Calculated properties

1. rhombohedral ScYO3 (space group R3c): DFT-PBEsol cell volume (hexagonal axes) 378.8 Å³, number of atoms in the cell 30
2. C3H5AuFAs (space group P21/m): SevenNet-l3i5+D3(BJ) (machine-learned potential) volume of the unit cell (22 atoms) 206.0 Å³